Calculated properties

DFT (r2SCAN) predicts that Pd6AgBi (space group P4/mmm) has a volume of the unit cell of 130.5 Å³ and a number of formula units Z of 1.
DFT (r2SCAN) gives Ca2PdZn2 (space group Immm) a volume of the unit cell of 217.9 Å³ and a number of atoms in the cell of 10.
PET-MAD-S 1.6 (machine-learned potential) predicts that 2H-AlP has a volume of the unit cell (Z = 2) of 82.38 Å³ and a volume per atom of 20.59 Å³.
DFT (r2SCAN) predicts that CeRhIn5 (space group P4/mmm) has a volume of the unit cell of 165.3 Å³ and a number of atoms in the cell of 7.